Simulation summary

La6SbS5 (C2/m) by r²SCAN+rVV10 -> density of electronic states at ε_F 0.49 per eV per atom
Hf3Ti2Ga3 (P63/mcm, hexagonal) by r²SCAN -> density of electronic states at ε_F 0.55 per eV per atom